{"formula": "Co4Rh", "sg": "I4/m", "xc": "optPBE-vdW", "magnetic moment [μB per formula unit]": 7.59}
{"formula": "MgBe2Ga2N4", "sg": "P-3m1", "xc": "r²SCAN", "net magnetic moment [μB/formula unit]": 0.00}